Calculated properties

Calculations on TaAl₂ [Pnma] with r²SCAN yield a shear modulus G of 96.3 GPa, an E of 238 GPa, a ν of 0.24, a theoretical density of 8.13 g cm⁻³, an inverse volume compressibility of 150 GPa and a universal anisotropy of 0.28. Calculations on Y₂AgAl₃ [Fmmm] with r²SCAN yield an energy width ΔE of the hyperbolic window of 0.00 eV and an absorptive part ε2 of the interband dielectric function averaged from 800 to 2500 nm of 26. Calculations on Ti₂₁Ge₁₁ [Amm2] with r²SCAN yield a shear modulus G of 80 GPa and an E of 200 GPa. Calculations on La4Rh3Bi8 [P-4m2] with r2SCAN+rVV10 yield a density of states at the Fermi energy of 0.71 per eV per atom. With PBEsol, we obtain for Ga2Al2N3P [Cm] (+2% uniaxial strain along [001]) a density of states within about 0.2 eV of the Fermi energy of 0.045 states/eV per atom, a strain energy of 3.048 meV/atom and a σ (uniaxial, tension positive) of 3.735 GPa. Calculations on CON₆ [Pnma] with r2SCAN+rVV10 yield an energy above the convex hull of 607 meV/atom, an energy of cohesion of 4.60 eV atom⁻¹ and a theoretical density of 1.82 g cm⁻³. With r2SCAN+rVV10 shifted to the HSE06 gap, we obtain for C₅H₃N₂S₂ [P2₁] a lowest photon energy with direct absorption coefficient α_dir ≥ 10 μm⁻¹ of 1.61 eV and an ideal PCE at 0.5 μm absorber thickness (direct transitions only) of 28.2 %. With r2SCAN+U, we obtain for the (100) face of Sr₂Mn₃(HPO₄)₂(PO₄)₂ [P2₁/c] (O termination above Sr) a magnetization integrated within the sphere around each topmost Mn atom of 4.14 μ_B. Calculations on BaCu2BS4 [I-42m] with r²SCAN yield a formation enthalpy of -0.87 eV atom⁻¹. Calculations on CsErSiS4 [P212121] with r2SCAN+rVV10 and r2SCAN yield an electron Fröhlich coupling constant of 4.25, an electron polaron binding energy Ep of 110 meV, a Fröhlich electron-phonon coupling parameter for holes of 4.47, a hole polaron binding energy of 116 meV and an average ħω_LO of 25 meV. With r2SCAN+rVV10 and HSE06, we obtain for NaCeSe₂ [R3̄m] a maximum polar-mode LO frequency ωLO of 220 cm^-1. Calculations on the (001) face of Y₃MoO₇ [C222₁] (2 O termination above YMo, from the bulk band edges) with r2SCAN+U yield a surface electron affinity χ of 3.82 eV. With DD-RSH-CAM, we obtain for a Li_Ca center in calcio-olivine (Ca₂SiO₄) (site 4a at 0 0 0) (remark: further charges may be stable) an emission FWHM at 300 K for electron capture in charge state 0 of 0.87 eV. With r2SCAN+rVV10, we obtain for Cs₂NiSb₂ [Cmcm] a mean Cs Bader volume of 39.2 Å^3, a mean Ni Bader volume of 17.2 Å^3 and a mean Sb Bader volume of 43.4 Å^3. With r2SCAN+rVV10, we obtain for SrZrBi [P4/nmm] a ħω_p of 1.97 eV, a root mean square (RMS) electron velocity on the Fermi surface of 3.58 ×10⁵ m/s, a resistivity–mean free path product (ρλ) of 49.7 ×10⁻¹⁶ Ω m², a minimum plasma energy ħω_p of 0.44 eV, a largest principal plasma frequency of 2.40 eV and a resistivity scaling figure of merit ρλ for the best axis of 33.9 ×10⁻¹⁶ Ω m². With r2SCAN with HSE06 band edges, we obtain for the Si(110)–ZrCr₂ interface (remark: this method failed its lab check) an n-type SBH of 0.41 eV and a p-type SBH of 0.71 eV.